βI-CoLi₂O₄Si, at T = 300 K
functional: r2SCAN+U
frequency at 50% cumulative lattice thermal conductivity for 100 nm grains: 87 cm^-1
frequency at 90% cumulative lattice thermal conductivity for 100 nm grains: 174 cm^-1

KLaS₂ (R3̄m), at T = 300 K
functional: r2SCAN+rVV10
frequency at 50% cumulative lattice thermal conductivity for 100 nm grains: 75 cm^-1
frequency at 90% cumulative lattice thermal conductivity for 100 nm grains: 127 cm^-1

AlCoMnTa (F4̄3m), at T = 600 K
functional: r2SCAN meta-GGA
frequency at 50% cumulative lattice thermal conductivity for 100 nm grains: 106 cm^-1
frequency at 90% cumulative lattice thermal conductivity for 100 nm grains: 264 cm^-1

CuLaO₂ (P6₃/mmc), at T = 600 K
functional: r2SCAN meta-GGA
frequency at 50% cumulative lattice thermal conductivity for 100 nm grains: 58 cm^-1
frequency at 90% cumulative lattice thermal conductivity for 100 nm grains: 145 cm^-1

CuSe₃SnY (P2₁/m), at T = 300 K
functional: r2SCAN meta-GGA
frequency at 50% cumulative lattice thermal conductivity for 100 nm grains: 38 cm^-1
frequency at 90% cumulative lattice thermal conductivity for 100 nm grains: 124 cm^-1

pyrite-type FeSe₂, at T = 300 K
functional: r2SCAN meta-GGA
frequency at 50% cumulative lattice thermal conductivity for 100 nm grains: 128 cm^-1
frequency at 90% cumulative lattice thermal conductivity for 100 nm grains: 214 cm^-1

MgO₅Se₂ (Pbcn), at T = 600 K
functional: r2SCAN meta-GGA
frequency at 50% cumulative lattice thermal conductivity for 100 nm grains: 59 cm^-1
frequency at 90% cumulative lattice thermal conductivity for 100 nm grains: 279 cm^-1

AsCuGa₂S₂ (I4̄m2), at T = 300 K
functional: r2SCAN meta-GGA
frequency at 50% cumulative lattice thermal conductivity for 100 nm grains: 65 cm^-1
frequency at 90% cumulative lattice thermal conductivity for 100 nm grains: 126 cm^-1

Cl₄Tc (Pbca), at T = 300 K
functional: r2SCAN+rVV10
frequency at 50% cumulative lattice thermal conductivity for 100 nm grains: 38 cm^-1
frequency at 90% cumulative lattice thermal conductivity for 100 nm grains: 138 cm^-1

BiCa₂NSr (P4/mmm), at T = 600 K
functional: r2SCAN+rVV10
frequency at 50% cumulative lattice thermal conductivity for 100 nm grains: 95 cm^-1
frequency at 90% cumulative lattice thermal conductivity for 100 nm grains: 294 cm^-1

GaSnAsO6 (P-31c), at 600 K
functional: r2SCAN meta-GGA
frequency at 50% cumulative lattice thermal conductivity for 100 nm grains: 108 cm^-1
frequency at 90% cumulative lattice thermal conductivity for 100 nm grains: 271 cm^-1

LaY3Se6 (P21/m), at 300 K
functional: r2SCAN+rVV10
frequency at 50% cumulative lattice thermal conductivity for 100 nm grains: 58 cm^-1
frequency at 90% cumulative lattice thermal conductivity for 100 nm grains: 131 cm^-1